Compound, Space group, Functional, Remark, Result
MnPtPdNi, "Pmmm, No. 47", PBEsol, -, volume of the conventional unit cell 52.91 Å³; number of atoms in the cell 4; volume per atom 13.23 Å³
Mg₃Y₂LuIr₂Au, "Amm2, No. 38", r2SCAN, -, volume of the conventional unit cell (18 atoms) 373.2 Å³
HfZrSeTe3, Cm, r2SCAN+D3(BJ), -, volume of the conventional unit cell (12 atoms) 356.3 Å³
TiNbRh₆In₄, "Pmmm, No. 47", SevenNet-l3i5 (machine-learned potential), -, volume of the conventional unit cell (12 atoms) 201.4 Å³
hcp tin, "P6₃/mmc, No. 194", r2SCAN, -, volume of the conventional unit cell 54.09 Å³; number of atoms in the cell 2; volume per atom 27.05 Å³
sodium gadolinium fluoride, "P3, No. 143", r2SCAN, -, volume of the conventional unit cell 225.0 Å³; number of formula units Z 3
SrTiN₂O₈, "C2/c, No. 15", SevenNet-0+D3(BJ) (machine-learned potential), -, volume of the conventional unit cell 550.2 Å³; number of formula units Z 4
Bi₃SbTe₆, "P2₁/m, No. 11", r2SCAN, -, volume of the conventional unit cell (20 atoms) 741.6 Å³
MgCd₂ZnS₃Te, "Pm, No. 6", PBEsol, -, volume of the conventional unit cell 198.7 Å³; number of formula units Z 1
Zr2CN, P4/mmm, PBEsol, -, volume of the conventional unit cell (Z = 1) 49.10 Å³
AgRhCuSi, "F-43m, No. 216", r2SCAN-L, -, volume of the conventional unit cell (Z = 4) 220.7 Å³; volume per atom 13.80 Å³
Mg2TiGeN4, Pmn21, r2SCAN, -, volume of the conventional unit cell (Z = 2) 193.0 Å³; volume per atom 12.06 Å³
Ga2Al4N3P3, P3m1, r2SCAN, -, volume of the conventional unit cell 181.7 Å³; number of formula units Z 1; volume per atom 15.14 Å³
Ag₄Zn₇Ga, "P-3m1, No. 164", r2SCAN, -, volume of the conventional unit cell 186.2 Å³; number of formula units Z 1
VRe₇GeSi₁₃, "Cm, No. 8", PBE, -, volume of the conventional unit cell (Z = 2) 616.0 Å³
TiMoAl₆, "C2/m, No. 12", PET-OMat-S (machine-learned potential), -, volume of the conventional unit cell 246.6 Å³; number of atoms in the cell 16
LaCuOS, P4/nmm, r2SCAN+D3, -, volume of the conventional unit cell 132.7 Å³; number of formula units Z 2
Ti₂Co₃Ge, "P6₃/mmc, No. 194", r2SCAN, -, volume of the conventional unit cell (12 atoms) 149.5 Å³
RuPt₄NiAl₄, "Amm2, No. 38", HSE12s, doubtful, volume of the conventional unit cell (20 atoms) 292.8 Å³
PdCu₄, "I4/m, No. 87", MS-B86bl, -, volume of the conventional unit cell 121.5 Å³; number of atoms in the cell 10; volume per atom 12.15 Å³
NiMgGa, "Amm2, No. 38", HSE06, -, volume of the conventional unit cell 195.6 Å³; number of formula units Z 4; volume per atom 16.30 Å³
Pb₂Cd₂SeTe₃, "Pmmm, No. 47", PBE, -, volume of the conventional unit cell (8 atoms) 248.1 Å³
CePd₂As₂, "I4/mmm, No. 139", r2SCAN, -, volume of the conventional unit cell (10 atoms) 192.1 Å³
AgCu₂PTe₄, "I-42m, No. 121", N12, -, volume of the conventional unit cell 424.6 Å³; number of atoms in the cell 16
Mg₂Zn₃SeS₄, "Cm, No. 8", r2SCAN, -, volume of the conventional unit cell 427.8 Å³; number of formula units Z 2; volume per atom 21.39 Å³
Sc₃ZrCu₂, "P4/mmm, No. 123", PBEsol, -, volume of the conventional unit cell (Z = 1) 111.2 Å³
Rb₃MnO₄, "I-42m, No. 121", PET-OMat-S (machine-learned potential), -, volume of the conventional unit cell 348.8 Å³; number of formula units Z 2
TaMoC₂, "P-6m2, No. 187", PBE, -, volume of the conventional unit cell 50.51 Å³; number of atoms in the cell 4
Y3CuAl2, P4/mmm, r2SCAN, -, volume of the conventional unit cell (Z = 1) 135.9 Å³
V₃CrB₄, "Pmm2, No. 25", r2SCAN, -, volume of the conventional unit cell 70.16 Å³; number of atoms in the cell 8
Cs₂LiLaBi₂, "P-4m2, No. 115", r2SCAN, -, volume of the conventional unit cell 262.3 Å³; number of formula units Z 1
antifluorite potassium sulfide, -, PBEsol, -, volume of the conventional unit cell (12 atoms) 396.0 Å³